- tetragonal In₄N₂PAs (I4̄), -1.5% isotropic strain within the (001) plane: r2SCAN+rVV10 energy relative to the unstrained cell 3.158 meV/atom, mean in-plane stress, positive in tension -1.639 GPa
- rhombohedral PdCo₅Fe (R3m), -0.8% [112̄0] uniaxial strain: EAM (force field) energy relative to the unstrained cell 0.345 meV/atom, uniaxial stress, positive in tension -1.182 GPa
- rhombohedral W₃Ti₂ (R3̄m), +3% isotropic strain within the (0001) plane: EAM (force field) energy relative to the unstrained cell 36.62 meV/atom, mean in-plane stress, positive in tension 11.38 GPa
- ε-FeSi (P2₁3), -3% isotropic strain within the (110) plane: DFT-PBEsol energy relative to the unstrained cell 33.05 meV/atom, mean in-plane stress, positive in tension -17.18 GPa
- high cristobalite (SiO₂), +3% [111] uniaxial strain: MACE-MPA-0 (machine-learned potential) energy relative to the unstrained cell 10.11 meV/atom, uniaxial stress, positive in tension 6.315 GPa
- chalcopyrite ZnGeP2 (I-42d), -1.5% biaxial strain in the (001) plane, other dimensions held: PET-OMat-S+D3(BJ) (machine-learned potential) energy relative to the unstrained cell 5.378 meV/atom, mean in-plane stress, positive in tension -3.020 GPa
- trigonal Zn₂MgSeTe₂ (P3m1), +1.2% [0001] uniaxial strain: DFT-PBEsol energy relative to the unstrained cell 0.848 meV/atom, uniaxial stress, positive in tension 0.866 GPa
- rhombohedral Zr₃S₂Se₄ (R3), -2% [0001] uniaxial strain: r2SCAN+D3(BJ) energy relative to the unstrained cell 1.244 meV/atom, uniaxial stress, positive in tension -0.847 GPa
- Mg2TiO4 (Imma), -0.8% biaxial strain in the (010) plane: DFT-PBEsol energy relative to the unstrained cell 1.342 meV/atom, mean in-plane stress, positive in tension -2.236 GPa
- rhombohedral In₄CdP₄S (R3m), +2% isotropic strain within the (0001) plane: PET-OMat-S (machine-learned potential) energy relative to the unstrained cell 7.510 meV/atom, mean in-plane stress, positive in tension 2.238 GPa
- Tl-2212 (Tl₂Cu₂CaBa₂O₈), +0.8% [100] uniaxial strain: PET-MAD-S 1.6 (machine-learned potential) energy relative to the unstrained cell 0.384 meV/atom, uniaxial stress, positive in tension 1.034 GPa
- orthorhombic ordered Mg₀.₅Zn₀.₅O (Cmmm), +0.5% isotropic strain within the (001) plane: DFT-r2SCAN energy relative to the unstrained cell 0.233 meV/atom, mean in-plane stress, positive in tension 0.723 GPa
- CuAu-I ordered In₀.₅Ga₀.₅As, +1% [001] uniaxial strain: MS2 energy relative to the unstrained cell 0.641 meV/atom, uniaxial stress, positive in tension 0.803 GPa
- tetragonal MgRbH₂F (P4/mmm), under uniaxial strain of +2.25% in the [110] direction, other dimensions fixed: PBEsol+D4 energy relative to the unstrained cell 1.857 meV/atom, uniaxial stress, positive in tension 1.933 GPa
- Cu3Au-type Pt₃Ti, +1% [111] uniaxial strain: EAM (force field) energy relative to the unstrained cell 0.790 meV/atom, uniaxial stress, positive in tension 1.596 GPa
- rhombohedral ordered In₀.₆₂₅Ga₀.₃₇₅As₀.₆₂₅Sb₀.₃₇₅ (R3m), +1.2% isotropic strain within the (0001) plane: DFT-r2SCAN energy relative to the unstrained cell 3.092 meV/atom, mean in-plane stress, positive in tension 1.353 GPa